Simulation summary

Q: What does HSE06 hybrid DFT give for SnIn<sub>2</sub>ZnP<sub>4</sub> (#121)?
A: The complexity factor of the electrons in HSE06 is 0.9, the electron mass in HSE06, in the lightest direction is 0.10 mₑ, the electron mass in HSE06, in the heaviest direction is 0.11 mₑ, the least vertical distance from the electrons' band to the next, near its edge, in HSE06 is 0.66 eV, the assured complexity factor of the electrons in HSE06 is 0.9 and the assured density-of-states mass of the electrons in HSE06 is 0.10 mₑ.

Task: estimate the HSE06 hybrid DFT result for zinc fluorogermanate (#148).
Answer: complexity factor of the electrons in HSE06 1, electron mass in HSE06, in the lightest direction 0.50 mₑ, electron mass in HSE06, in the heaviest direction 0.57 mₑ, assured complexity factor of the electrons in HSE06 1 and assured density-of-states mass of the electrons in HSE06 0.53 mₑ